MnSb (space group P63/mmc) by DFT-LDA → magnetic moment per formula unit 2.61 μB
LaCu3As2 (space group P-3m1) by r²SCAN → magnetic moment per formula unit 0.00 μB
Bi3CuO6 (space group Cmc21) by r²SCAN → magnetic moment per formula unit 0.21 μB
Na2LiNi3O6 (space group P-1) by r2SCAN+U → magnetic moment per formula unit 0.00 μB
C11b NbSi2 by r²SCAN → magnetic moment per formula unit 0.00 μB
Cu3In3Ga2P2S6 (space group I-42m) by r2SCAN+rVV10 → magnetic moment per formula unit 0.00 μB
Na2Ni2NpSe4 (space group P-1) by r²SCAN → magnetic moment per formula unit 0.00 μB
Fe3O2(O2)3 (space group R-3m) by HSE → magnetic moment per formula unit 6.00 μB
NaAg23(PO4)8 (space group I-4) by r2SCANh → magnetic moment per formula unit 0.00 μB
GaMoI2Br4 (space group Pmma) by r2SCAN+U+rVV10 → magnetic moment per formula unit 0.00 μB
BaWCu2 (space group P-3m1) by r²SCAN (remark: the magnetic order is undecided) → magnetic moment per formula unit 0.00 μB
dimorphite (As4S3) by r2SCAN+rVV10 → magnetic moment per formula unit 0.00 μB
ScZr3 (space group P63/mmc) by r²SCAN → magnetic moment per formula unit 0.00 μB
HgCdSeS (space group R3m) by r2SCAN+rVV10 → magnetic moment per formula unit 0.00 μB
MnPd3Pt4 (space group C2/m) by r²SCAN → magnetic moment per formula unit 0.00 μB
La11V12O36 (space group P1) by r2SCAN+U → magnetic moment per formula unit 0.00 μB
Na2HfS3 (space group C2/m) by r2SCAN+rVV10 → magnetic moment per formula unit 0.00 μB
PtNi2 (space group I4/mmm) by GGA-PBE → magnetic moment per formula unit 1.51 μB
CH2ON4 (space group P41212) by r2SCAN+rVV10 → magnetic moment per formula unit 0.00 μB
Co2NiPt (space group Ama2) by r²SCAN → magnetic moment per formula unit 5.17 μB
LiCuCdSiSe4 (space group Pc) by r2SCAN+rVV10 → magnetic moment per formula unit 0.00 μB
La2AlWN5 (space group P4/nmm) by r²SCAN → magnetic moment per formula unit 0.00 μB
TlSbTeSe (space group P21/m) by r2SCAN+rVV10 → magnetic moment per formula unit 0.00 μB
VCr3B8 (space group P6/mmm) by GGA-PBEsol (remark: another spin order may be lower) → magnetic moment per formula unit 2.28 μB